Calculated properties

Crystal & Space group & Theory & Result \\
\hline
tetragonal YInGa$_{4}$Sc$_{2}$N$_{8}$ & I$\bar{4}$m2 & MACE-MPA-0 (machine-learned potential) & unit cell volume (Z = 2) 441.2 Å³ \\
monoclinic W$_{4}$S$_{4}$Se$_{3}$Te & Pm & PET-OMAD-S+D3(BJ) (machine-learned potential) & unit cell volume 218.5 Å³; number of formula units Z 1 \\
trigonal FeAlGe$_{2}$ & P$\bar{3}$m1 & DFT-r2SCAN & unit cell volume (Z = 4) 287.5 Å³; volume per atom 17.97 Å³ \\
Sr2Pt6BAs & I4mm & DFT-r2SCAN & unit cell volume 364.2 Å³; number of atoms in the cell 20 \\
AlB2-type TaB$_{2}$ & P6/mmm & rev-vdW-DF2 & unit cell volume (3 atoms) 27.34 Å³ \\
trigonal FeAsO$_{4}$ & P3$_{1}$21 & r2SCAN+U & unit-cell volume (Z = 3) 265.1 Å³ \\
VCoSi & F-43m & PET-OMat-S+D3(BJ) (machine-learned potential) & unit cell volume 154.2 Å³; number of atoms in the cell 12 \\
orthorhombic Ta$_{3}$Mo & Immm & SevenNet-0 (machine-learned potential) & unit-cell volume 140.7 Å³; number of formula units Z 2 \\
inverse perovskite Ba3PbO & Pm-3m & DFT (LDA) & conventional cell volume 153.5 Å³; number of atoms in the cell 5; volume per atom 30.69 Å³ \\
monoclinic MoMn$_{3}$B$_{4}$ & Pm & DFT-PBEsol & cell volume 69.63 Å³; number of atoms in the cell 8 \\
rhombohedral Ni$_{3}$S$_{2}$ & - & DFT (LDA) & conventional cell volume (hexagonal axes) 187.0 Å³; number of atoms in the cell 15; volume per atom 12.47 Å³ \\
orthorhombic Pb$_{2}$HfTiO$_{6}$ & Amm2 & DFT-PBE & volume of the unit cell 277.2 Å³; number of formula units Z 2 \\